Crystal	Space group	Functional	Remark	Result
Hf2MoNb3	Cmmm	r2SCAN	-	unit-cell volume 227.3 Å³; number of formula units Z 2
Sb2Te3	R-3m	PBE+D3(BJ)	-	unit-cell volume (hexagonal axes) 468.4 Å³; number of formula units Z 3
Ir2Ni	Pnma	r2SCAN	-	unit-cell volume (12 atoms) 158.0 Å³
As3GaP2Sb4	Imm2	LDA	-	unit-cell volume 536.5 Å³; number of formula units Z 2; volume per atom 26.82 Å³
CoNiSi2W8	P422	MACE-MPA-0 (machine-learned potential)	-	unit-cell volume 169.9 Å³; number of atoms in the cell 12
GeZr	Cmcm	SCAN	-	unit-cell volume 148.9 Å³; number of atoms in the cell 8
CoNiW2	P4/mmm	PET-OMat-S (machine-learned potential)	not the ground state	unit-cell volume 53.89 Å³; number of formula units Z 1
CsKS	F-43m	r2SCAN+D4	-	unit-cell volume 479.2 Å³; number of atoms in the cell 12
In5SnBi3Te	P1	HSE06	-	unit-cell volume 376.9 Å³; number of formula units Z 1
antiperovskite InLa3O	Pm-3m	r2SCAN	-	unit-cell volume 131.4 Å³; number of atoms in the cell 5
ordered Rb0.5K0.5CuH2	F-43m	r2SCAN0	-	unit-cell volume (32 atoms) 454.0 Å³; volume per atom 14.19 Å³
Al6Co5Ni	P2/m	SG4	-	unit-cell volume (12 atoms) 136.4 Å³
GeTe2	P4_12_12	PBEsol	-	unit-cell volume (Z = 4) 372.5 Å³
Mg3O2S	P-3m1	SevenNet-l3i5 (machine-learned potential)	-	unit-cell volume (Z = 1) 74.78 Å³
TaMnCo2As2	P-4m2	PBE	-	unit-cell volume (6 atoms) 90.84 Å³
K2PtS2	Immm	MACE-MPA-0+D3(BJ) (machine-learned potential)	-	unit-cell volume (10 atoms) 234.0 Å³; volume per atom 23.40 Å³
Cu6SnTeSe4S4	Imm2	PET-MAD-S 1.6 (machine-learned potential)	-	unit-cell volume (Z = 2) 672.2 Å³
CNb2Se2	R-3m	r2SCAN+rVV10	-	unit-cell volume (hexagonal axes, Z = 3) 262.5 Å³
Al2As4MgSi	I-42m	HSE06	-	unit-cell volume (16 atoms) 370.4 Å³
Al3CoFe	C2/m	r2SCAN	-	unit-cell volume (20 atoms) 241.4 Å³
AlBLi2Se4	I-4	rVV10+U	-	unit-cell volume (Z = 2) 336.1 Å³
ThCu4Au	F-43m	PBEsol	-	unit-cell volume (Z = 4) 366.0 Å³
ordered Hg0.5Zn0.5Se0.25S0.25Te0.5	P3m1	Stillinger-Weber (force field)	-	unit-cell volume 219.1 Å³; number of atoms in the cell 8
Hg3PbS2Se2	Fmm2	HSE06	-	unit-cell volume 958.0 Å³; number of formula units Z 4; volume per atom 29.94 Å³